Computed values

Task: estimate the WC result for PtNi3Ge2 (P-6m2).
Answer: density of states within about 0.2 eV of the Fermi level 0.625 states/eV per atom

Task: estimate the PET-OMAD-S (machine-learned potential) result for MoIr (Pnma).
Answer: energy of formation -0.30 eV/atom

Task: estimate the HSE06 hybrid DFT result for B2 cobalt monoaluminide.
Answer: energy of formation -0.50 eV/atom
Experiment gives it a formation enthalpy of -26.4 kcal/mol (298 K).

Q: What does r2SCAN meta-GGA give for a random alloy of AlP0.892As0.108 (F-43m)?
A: The mean nearest neighbour distances (Al–P) is 2.37 Å and the mean nearest neighbour distances (Al–As) is 2.44 Å.

Q: What does r²SCAN and HSE06 give for BaCuInF7 (C2/c)?
A: The strongest infrared line is 515 cm-1, the strongest infrared line's intensity is 213 km/mol, the total infrared intensity is 2062 km/mol and the highest polar longitudinal frequency is 571 cm-1.

Q: What does r2SCAN meta-GGA give for Ba2Mg2GeSi (P-6m2)?
A: The electrons per atom (filled shells, Ba 5p) is 6.0, the band centre from the valence band top (filled shells, Ba 5p) is -13.87 eV, the electrons per atom (filled shells, Ge 4s) is 1.7, the band centre from the valence band top (filled shells, Ge 4s) is -7.79 eV, the electrons per atom (filled shells, Ge 4p) is 4.4 and the band centre from the valence band top (filled shells, Ge 4p) is -1.42 eV.

Q: What does DFT (PBEsol) give for CaLaPt4 (F-43m)?
A: The bulk modulus is 159 GPa.

Q: What does r²SCAN+rVV10 give for RbTlSe5 (Cm)?
A: The shear modulus is 11.2 GPa, the Young's modulus is 29.3 GPa, the Poisson ratio is 0.30, the density is 5.62 g/cm³, the hydrostatic bulk modulus is 24.3 GPa and the universal anisotropy index is 1.4.

Task: estimate the r2SCAN meta-GGA result for a LiBa3Ru2O9(010) slab (Cmcm) (top layer Ba, then a half layer of Li2O2 and 4 O, from the bulk band edges).
Answer: surface ionization energy 3.89 eV

Task: estimate the r²SCAN+rVV10 result for GaAlSb2 (P-4m2).
Answer: density 4.90 g/cm³, energy above competing phases 3 meV/atom and cohesive energy 3.30 eV/atom

Task: estimate the MS0 result for P at the Bi position (P(Bi)) (5-fold site) in BiAt (C2/m) (substitution level 1/12) (remark: doubtful: it includes the strain energy of another functional's geometry).
Answer: substitution energy 1.38 eV

Q: What does r²SCAN+U give for a NaNiIO6(2-1-12) slab (P312) (without spin polarization)?
A: The surface ionization energy is 5.86 eV.

Q: What does r2SCAN meta-GGA give for Sc6Cu5Ga (Cmmm)?
A: The interband ε2 (0.5 eV) is 76, the interband ε2 (0.75 eV) is 30, the interband ε2 (1 eV) is 13, the interband ε2 (1.25 eV) is 10, the interband ε2 (1.5 eV) is 9.8 and the interband ε2 (2 eV) is 9.1.

Q: What does r2SCAN meta-GGA give for Ti13Bi3 (Amm2)?
A: The net spin moment (with spin-orbit coupling) is 4.35 μB per formula unit.

Q: What does r2SCAN meta-GGA give for BiSc2IrO8 (Cmmm)?
A: The rms displacement along one axis at 0 K (Bi) is 0.027 Å, the rms displacement along one axis at 0 K (Sc) is 0.041 Å, the rms displacement along one axis at 0 K (Ir) is 0.025 Å and the rms displacement along one axis at 0 K (O) is 0.055 Å.

Q: What does HISS+SOC give for Ba2BO3Br (P-3m1)?
A: The bulk modulus is 49 GPa.

Q: What does r2SCAN meta-GGA give for Ag3Zn2Al (P4/mmm) (remark: metallic, and in good metals electrons carry most of the heat)?
A: The bulk over shear modulus is 3.69, the longitudinal sound speed is 4.20 km/s, the transverse sound speed is 1.87 km/s, the mean sound speed is 2.11 km/s, the Debye temperature is 251 K and the minimum lattice thermal conductivity is 0.71 W/(m K).

Q: What does r²SCAN+rVV10 give for C18H16N14O2Zn (P-1)?
A: The hole mass (at 3° from [111]) is 2.1 m_e and the hole mass (at 10° from [11−1]) is 11 m_e.

Q: What does r²SCAN+rVV10 shifted to the HSE06 gap give for C14H11ClN2OS (P-1)?
A: The refractive index at long wavelengths is 1.89, the electronic permittivity is 3.58, the refractive index at 589 nm is 1.98, the birefringence at long wavelengths is 0.504, the birefringence at 589 nm is 0.605 and the Abbe number is 12.

Q: What does r²SCAN+rVV10 with HSE06 band edges give for orthorhombic BaI2(001) on rhombohedral Ga2O3(10-11)?
A: The valence offset (film less substrate) is 2.70 eV and the conduction offset (film less substrate) is 1.96 eV.

Q: What does r2SCAN meta-GGA give for La3Mo14O30 (P-1) (remark: the magnetic order is undecided)?
A: The net moment is 0.02 μB/atom.

Q: What does r2SCAN meta-GGA give for an Ag13In2(110) slab (P-1) (thickness t = 7.8 Å) (remark: doubtful)?
A: The density of states within about 0.2 eV of the Fermi level is 0.378 states/eV per atom.

Task: estimate the r2SCAN meta-GGA result for a Cr3B2(100) slab (P4/mbm) (top layer Cr, then B and, on the other side, top layer B, then Cr).
Answer: mean surface energy 3.35 J/m² and mean tensile surface stress averaged over directions 2.3 N/m

Q: What does r2SCAN meta-GGA give for La2YRh (Pnma)?
A: The states at the Fermi level is 0.89 per eV per atom.